DFT results

Cs4Cd6S9 (P-1)
functional: DFT (r2SCAN)
cell volume (Z = 2): 1141 Å³
volume per atom: 30.02 Å³

Pt6Ni5P (Immm)
functional: DFT (PBEsol)
cell volume: 310.1 Å³
number of atoms in the cell: 24

MgZnO2 (Pmn21)
functional: MACE-MPA-0 (machine-learned potential)
cell volume: 98.06 Å³
number of formula units Z: 2
volume per atom: 12.26 Å³

Y2GeI2 (P-3m1, trigonal)
functional: DFT (PBE)
cell volume: 180.2 Å³
number of atoms in the cell: 5